Computed values

C32H22F10N2O6 (space group P-1), substitutional Cl on the F site (Cl_F), chemical potentials from equilibrium with the compound's decomposition products, position 2i, (x, y, z) = (0.26, 0.74, 0.56); r2SCAN+rVV10 with HSE06 band edges; formation energy with Fermi level in mid gap: -0.07 eV
Te2O3F2 (space group P-1), substitutional N on the O site (N_O), Wyckoff position 2i (0.39, 0.15, 0.07), at the chemical potential limit that most favours the defect; r2SCAN+rVV10 with HSE06 band edges (remark: further charges may be stable); formation energy with Fermi level in mid gap: 2.66 eV
Rb2Se2 (space group P-62m), substitutional As on the Se site (As_Se), 4h site at (1/3, 2/3, 0.2), under growth conditions most favorable to the defect; r2SCAN+rVV10 with HSE06 band edges; formation energy with Fermi level in mid gap: 2.01 eV
AgMgGaSe3 (space group Cm), Ag on the Mg site (Ag_Mg), defect formation energy minimized over growth conditions; r2SCAN+rVV10 with HSE06 band edges; formation energy with Fermi level in mid gap: 0.06 eV
AgZn2InTe4 (space group I-42m), In on the Zn site (In_Zn), defect formation energy minimized over growth conditions; r2SCAN+rVV10 with HSE06 band edges (remark: further charges may be stable); formation energy with Fermi level in mid gap: 0.29 eV
chalcopyrite ZnSnN2, N vacancy (V_N), in equilibrium with the host's decomposition products; r2SCAN with HSE06 band edges; formation energy with Fermi level in mid gap: 0.25 eV
Sr3B2S6 (space group C2/c), substitutional Cl on the S site (Cl_S), 8f site at (0.22, 0.31, 0.78), most favorable growth conditions for the defect; r2SCAN with HSE06 band edges; formation energy with Fermi level in mid gap: 1.51 eV
stannite Cu2ZnSiS4 (space group I-42m), substitutional Fe on the Zn site (Fe_Zn), defect formation energy minimized over growth conditions; r2SCAN with HSE06 band edges (remark: further charges may be stable); formation energy with Fermi level in mid gap: -0.08 eV
GeAsS (space group Pnna), Br on S's site, in the growth that favours it most; r2SCAN+rVV10 with HSE06 band edges (remark: further charges may be stable); formation energy with Fermi level in mid gap: 1.14 eV
BiInTe2 (space group R3m), Sn on In's site, in the growth that favours it most; r2SCAN+rVV10 with HSE06 band edges (remark: The perfect crystal gains by a distortion that a defect or a carrier set off in another calculation, so it is probably unstable at 0 K, and these numbers are for the undistorted form); formation energy with Fermi level in mid gap: 0.14 eV
MgZnSn2As4 (space group I-4), interstitial H atom (H_i), defect formation energy minimized over growth conditions; r2SCAN+rVV10 with HSE06 band edges (remark: further charges may be stable); formation energy with Fermi level in mid gap: 1.37 eV
AgCuAl2O4 (space group P-6m2), O vacancy (V_O), Wyckoff position 2g (0, 0, 0.18), chemical potential limit giving the lowest defect formation energy; r2SCAN with HSE06 band edges (remark: further charges may be stable); formation energy with Fermi level in mid gap: 3.87 eV
Ca3SeS2 (space group P-3m1), Ca vacancy (V_Ca), 1a site (0, 0, 0), most favorable growth conditions for the defect; r2SCAN with HSE06 band edges; formation energy with Fermi level in mid gap: 1.00 eV
Ga4SnO7 (space group Pmn2_1), Ga on the Sn site (Ga_Sn), defect formation energy minimized over growth conditions; r2SCAN with HSE06 band edges; formation energy with Fermi level in mid gap: 1.62 eV
Ba3SnP3 (space group P2_1/c), interstitial H atom (H_i), defect formation energy minimized over growth conditions; r2SCAN+rVV10 with HSE06 band edges; formation energy with Fermi level in mid gap: 0.96 eV
PdSeO3 (space group P21/m), Cl on O's site, site 4f at 0.3 0.54 0.29, in equilibrium with the phases into which the crystal would decompose; r2SCAN+rVV10 with HSE06 band edges (remark: further charges may be stable); formation energy with Fermi level in mid gap: 2.00 eV